crystal & system & method & spread of the adsorption energy of CO over BEEF-vdW's ensemble [eV] \\
\hline
C14 TaV₂ & (101̄0) face, slab: large & the study of adsorption in BEEF-vdW (on RPBE's structures) & 0.19 \\